First-principles data

La₄AuGeN (Cmcm) by r²SCAN → resistivity–mean free path product along the worst axis 310 ×10⁻¹⁶ Ω m²
Ba6PS2I3 (C2/m) by r2SCAN+rVV10 → resistivity–mean free path product along the worst axis 40.7 ×10⁻¹⁶ Ω m²
Ca3In4Sn (Cmcm) by r²SCAN → resistivity–mean free path product along the worst axis 55.8 ×10⁻¹⁶ Ω m²
HfCuGa (P6₃/mmc) by r²SCAN → resistivity–mean free path product along the worst axis 11.6 ×10⁻¹⁶ Ω m²